First-principles data

crystal  space group  functional  result
LiNbF$_{6}$  R$\bar{3}$  PBE  cell volume V (hexagonal axes) 369.4 Å³; number of atoms in the cell 24; volume per atom 15.39 Å³
AlP  P4$_{2}$/mnm  GFN1-xTB (tight binding)  unit cell volume (Z = 4) 180.3 Å³
PbHgZn$_{2}$S$_{4}$  R3m  PBEsol  unit cell volume (hexagonal axes, Z = 3) 570.9 Å³
GeSSe  P63mc  PET-OMat-S+D3(BJ) (machine-learned potential)  cell volume 126.9 Å³; number of formula units Z 2
SnS$_{2}$  Pbcn  PBEsol  unit cell volume (12 atoms) 265.6 Å³
CdZn$_{2}$Sn  F$\bar{4}$3m  PBE  volume of the conventional unit cell 346.5 Å³; number of formula units Z 4; volume per atom 21.66 Å³
Ru$_{5}$NiAl$_{6}$  P4/mmm  PBEsol  unit cell volume (12 atoms) 155.6 Å³
In$_{2}$GaAlP$_{4}$  P3m1  LAK  volume of the unit cell 190.1 Å³; number of atoms in the cell 8; volume per atom 23.76 Å³